WSeTe (space group P-6m2) / optB88-vdW / unit cell volume 142.8 Å³ / number of formula units Z 2
scandium carbide Sc2C (space group P-3m1) / DFT (r2SCAN) / cell volume V (3 atoms) 54.13 Å³
Ti2PN (space group P63/mmc) / DFT (r2SCAN) / cell volume 97.04 Å³ / number of formula units Z 2
ZnFeSe2 (space group P-4m2) / rev-vdW-DF2 / unit cell volume (4 atoms) 84.58 Å³ / volume per atom 21.14 Å³
CaMgLaGa intermetallic (space group F-43m) / DFT (r2SCAN) / cell volume V (Z = 4) 445.2 Å³ / volume per atom 27.83 Å³
CaFe2Ge3 (space group Cmcm) / DFT (r2SCAN) / unit cell volume 403.0 Å³ / number of atoms in the cell 24
titanium vanadium oxide TiV3O8 (space group Cm) / PET-OMat-S (machine-learned potential) / volume of the unit cell (24 atoms) 289.4 Å³
Ni3Be2Zn intermetallic (space group P4/mmm) / DFT (r2SCAN) / conventional cell volume (6 atoms) 57.78 Å³ / volume per atom 9.630 Å³
Be4OF6 (space group P21) / DFT (r2SCAN) / conventional cell volume 209.0 Å³ / number of atoms in the cell 22
BaGeTeO6 (space group P312) / r2SCAN+rVV10 / unit cell volume 130.8 Å³ / number of atoms in the cell 9
Ba6Sr2Mg (space group Cm) / PET-MAD-S 1.6 (machine-learned potential) / cell volume 1008 Å³ / number of atoms in the cell 18 / volume per atom 56.02 Å³
AlGaNP (space group P-4m2) / vdW-DF3-opt1 / volume of the unit cell (8 atoms) 122.0 Å³
Co6TiSi2Ge4 (space group P-6m2) / optB88-vdW / conventional cell volume (Z = 1) 164.9 Å³ / volume per atom 12.69 Å³
strontium rhodium arsenide SrRhAs (space group P213) / WC / unit cell volume (12 atoms) 276.5 Å³
AcCoO3 (space group Ibam) / r2SCAN+U / unit cell volume (Z = 4) 248.0 Å³
thorium thallium hydride Th2TlH4 (space group I4/mcm) / r2SCAN+rVV10 / unit cell volume (28 atoms) 394.2 Å³
barium manganese sulfide BaMn3S4 (space group P2/c) / DFT (r2SCAN) / unit cell volume (16 atoms) 405.1 Å³
calcium rhodium nitride Ca2RhN2 (space group I4/mmm) / SevenNet-0 (machine-learned potential) / cell volume (10 atoms) 162.3 Å³
FeNi2Cu intermetallic (space group I4/mmm) / DFT (r2SCAN) / cell volume V 88.48 Å³ / number of formula units Z 2
lithium magnesium platinum germanide Li3MgPt2Ge2 (space group P-4m2) / DFT (r2SCAN) / conventional cell volume (8 atoms) 113.8 Å³
V(PO4)(OH) (space group C2/c) / DFT (r2SCAN) / unit cell volume 327.4 Å³ / number of atoms in the cell 32
alpha-Ti / GFN1-xTB (tight binding) / cell volume (2 atoms) 36.59 Å³ / volume per atom 18.30 Å³
HfZrIn6 intermetallic (space group I4mm) / DFT (PBEsol) / volume of the unit cell 345.9 Å³ / number of atoms in the cell 16
cubic MoC / DFT (PBE) / unit cell volume 83.08 Å³ / number of formula units Z 4